Simulation summary

* PdAg₂Te (Cmcm): r²SCAN unit-cell volume (Z = 4) 331.1 Å³, volume per atom 20.69 Å³
* Li2TaSbO6 (R-3): PBEsol unit cell volume (hexagonal axes) 317.3 Å³, number of atoms in the cell 30
* WFe₆Si (P4/mmm): r²SCAN unit cell volume (Z = 1) 93.60 Å³
* SnSiS₄ (C2/m): r²SCAN+rVV10 cell volume V 541.4 Å³, number of formula units Z 4, volume per atom 22.56 Å³